| compound | symmetry | system | functional | result |
|---|---|---|---|---|
| lithium barium phosphide LiBaP | P6_3/mmc, #194 | temperature: 600, doping: 20 | a constant relaxation time in r²SCAN with spin-orbit coupling | S (n-type, 10²⁰ cm⁻³, 600 K, constant τ) -244 μV/K; S (p-type, 10²⁰ cm⁻³, 600 K, constant τ) 217 μV/K |
| bismuth telluroiodide (BiTeI) | P3m1, #156 | temperature: 600, bands: hse06, doping: 20 | Boltzmann transport at a constant relaxation time (r²SCAN's bands fitted to HSE06's, with spin-orbit coupling) | S (n-type, 10²⁰ cm⁻³, 600 K, constant τ) -98 μV/K; conductivity effective mass at an electron concentration of 10²⁰ cm⁻³ and 600 K 0.33 m₀; Fermi surface complexity factor at 600 K for an electron concentration of 10²⁰ cm⁻³ 1.2; peak thermoelectric power factor (PF) for electrons at 600 K with a constant relaxation time of 10 fs 8.0 μW/(cm K²); maximum n-type power factor along the best axis at 600 K (τ = 10 fs) 12.3 μW/(cm K²); n-type power factor anisotropy at 600 K (best-axis peak over worst-axis value at the same doping) 164.8 |
| Bi2ICl | C2/m, #12 | temperature: 600, bands: hse06, doping: 20 | Boltzmann transport at a constant relaxation time (r²SCAN's bands fitted to HSE06's, with spin-orbit coupling) | S (n-type, 10²⁰ cm⁻³, 600 K, constant τ) -88 μV/K; conductivity effective mass at an electron concentration of 10²⁰ cm⁻³ and 600 K 0.27 m₀; Fermi surface complexity factor at 600 K for an electron concentration of 10²⁰ cm⁻³ 1.4; peak thermoelectric power factor (PF) for electrons at 600 K with a constant relaxation time of 10 fs 8.8 μW/(cm K²); maximum n-type power factor along the best axis at 600 K (τ = 10 fs) 21.0 μW/(cm K²); n-type power factor anisotropy at 600 K (best-axis peak over worst-axis value at the same doping) 10.6 |